Calculated properties

Task: estimate the LDA result for RhSn [P213].
Answer: unit-cell volume 132.3 Å³ and number of atoms in the cell 8

Task: estimate the HSE result for NaAlO2 [Cc].
Answer: unit-cell volume (Z = 16) 780.8 Å³ and volume per atom 12.20 Å³

Task: estimate the rVV10 result for Hf2TaWS4Se4 [No. 12].
Answer: unit-cell volume 534.1 Å³ and number of atoms in the cell 24

Task: estimate the r²SCAN result for CaPtCd [No. 62].
Answer: unit-cell volume 265.0 Å³ and number of atoms in the cell 12